Simulation summary

compound; space group; method; result
orthorhombic W2Se3Te; Pmc2_1, orthorhombic; PBE+D3(BJ); "volume of the unit cell 252.5 Å³; number of formula units Z 2"
monoclinic BaSrGeAs2; P2_1, monoclinic; r2SCAN; "volume of the unit cell 599.3 Å³; number of atoms in the cell 20"
AgCuSe2; Immm; r²SCAN+rVV10; "volume of the unit cell 164.7 Å³; number of atoms in the cell 8; volume per atom 20.59 Å³"
tetragonal Fe4BeSi4; I4mm, tetragonal; r2SCAN; "volume of the unit cell 178.6 Å³; number of formula units Z 2; volume per atom 9.920 Å³"
AuSe3; Pnma; r²SCAN+rVV10; "volume of the unit cell (Z = 4) 431.7 Å³; volume per atom 26.98 Å³"
triclinic NaLiCuOF2; P1, triclinic; r2SCAN; "volume of the unit cell 746.6 Å³; number of atoms in the cell 72; volume per atom 10.37 Å³"
Y3Au2; Cmmm; HSE06; volume of the unit cell (Z = 2) 268.3 Å³
spinel CdFe2O4; -; vdW-DF-cx; "volume of the unit cell 653.0 Å³; number of formula units Z 8"
monoclinic CrPdOSe; Pm, monoclinic; LDA; volume of the unit cell (4 atoms) 54.09 Å³
ZrAgGa2; P4/mmm; SevenNet-l3i5 (machine-learned potential); "volume of the unit cell 71.95 Å³; number of atoms in the cell 4"
monoclinic LiHTe; P2_1/m, monoclinic; PBEsol; "volume of the unit cell (6 atoms) 112.5 Å³; volume per atom 18.75 Å³"
hexagonal RuGe2Al6; P-62m, hexagonal; HSE06; volume of the unit cell (Z = 1) 147.5 Å³
orthorhombic Na2SnGeTe4; Fmm2, orthorhombic; PET-OMat-S (machine-learned potential); "volume of the unit cell 1235 Å³; number of formula units Z 4"
cubic Pd20Au3Ge6; Fm-3m, cubic; r2SCAN; "volume of the unit cell (Z = 4) 1843 Å³; volume per atom 15.89 Å³"
cubic SrCu5; F-43m, cubic; r2SCAN; "volume of the unit cell 366.5 Å³; number of atoms in the cell 24"
rhombohedral Zr2Mo3Ir; R-3m, rhombohedral; HISS; "volume of the unit cell (hexagonal axes, 18 atoms) 314.4 Å³; volume per atom 17.46 Å³"
InAl2Ga3N6; Cm; PBE; "volume of the unit cell 288.8 Å³; number of formula units Z 2"
hexagonal Zr5Ga3; P6_3/mcm, hexagonal; r2SCAN; "volume of the unit cell 327.0 Å³; number of atoms in the cell 16"
gamma-TiAl; P4/mmm; r2SCAN; volume of the unit cell (2 atoms) 32.18 Å³
monoclinic Yb2CuOsO6; C2/m, monoclinic; r2SCAN; "volume of the unit cell (20 atoms) 238.8 Å³; volume per atom 11.94 Å³"
AgCu2Al3; P2/m; PBEsol; volume of the unit cell (6 atoms) 84.90 Å³
orthorhombic Zr3VN4; Pmm2, orthorhombic; r²SCAN+D3(BJ)-ATM; "volume of the unit cell 89.18 Å³; number of formula units Z 1"
hexagonal AgCuSe; P6_3/mmc, hexagonal; r2SCAN; "volume of the unit cell 108.6 Å³; number of atoms in the cell 6; volume per atom 18.10 Å³"
tetragonal Ti3Mo5; P4mm, tetragonal; PET-MAD-S 1.6 (machine-learned potential); "volume of the unit cell 129.0 Å³; number of formula units Z 1"